[r²SCAN+rVV10] Sn2S3 (P21/m), (100) surface, ending in Sn over S and, on the other side, ending in S over SnS: avg. surface energy γs = 0.34 J m-2, mean surface stress (fxx + fyy)/2 (tension positive) = 0.4 N/m
[r2SCAN] hexagonal SnAl3Ga2Ba5 (P-6m2, No. 187), (10-10) surface, top layer 2 Ba, then 2 Al and, on the other side, top layer Al, then Ba2Sn: avg. surface energy γs = 0.67 J m-2, mean surface stress (fxx + fyy)/2 (tension positive) = 0.5 N/m
[r2SCAN] orthorhombic CoCrP (Pnma, No. 62), (001) surface, top layer Cr, then P and, on the other side, top layer Cr, then P, Co, Co and P: avg. surface energy γs = 2.04 J m-2, mean surface stress (fxx + fyy)/2 (tension positive) = 1.0 N/m
[r2SCAN] cubic Zn7Mo (Fm-3m, No. 225), (111) surface, top layer 4 Zn, then MoZn3 and, on the other side, top layer MoZn3, then 4 Zn: avg. surface energy γs = 1.21 J m-2, mean surface stress (fxx + fyy)/2 (tension positive) = 2.8 N/m
[r²SCAN+rVV10] tetragonal ZnCd2MgTe4 (I-4, No. 82), (001) surface, top layer Mg (out of MgCd), then 2 Te and, on the other side, top layer Cd (out of MgCd), then 2 Te: avg. surface energy γs = 0.55 J m-2, occupied surface-state level above the bulk VBM = 0.48 eV, mean surface stress (fxx + fyy)/2 (tension positive) = 0.0 N/m
[r2SCAN] orthorhombic AlPd4Ni (Cmmm, No. 65), (110) surface, top layer Pd, then Al and, on the other side, top layer Pd, then Ni: avg. surface energy γs = 1.83 J m-2, mean surface stress (fxx + fyy)/2 (tension positive) = 1.4 N/m
[r2SCAN] orthorhombic Al3Ir2NiHf2Sc (Amm2, No. 38), (010) surface, top layer a half layer of Al, then Ir and, on the other side, top layer a half layer of Al, then ScNiAl: avg. surface energy γs = 2.09 J m-2, mean surface stress (fxx + fyy)/2 (tension positive) = 0.9 N/m
[r2SCAN] monoclinic Ti8S3 (C2/m, No. 12), (100) surface, top layer Ti, then Ti and Ti and, on the other side, top layer 2 S, then Ti: avg. surface energy γs = 1.74 J m-2, mean surface stress (fxx + fyy)/2 (tension positive) = 1.3 N/m